Task: estimate the G0W0 with spin-orbit coupling result for Lu14Si14O47 (Cm).
Answer: calculated VBM–CBM gap 4.48 eV

Task: estimate the r2SCAN+U+rVV10 result for Ag₂MnCl₆ (R3̄).
Answer: effective mass of electrons in the (001) plane 1.8 m₀ and c-axis electron effective mass 1.5 m₀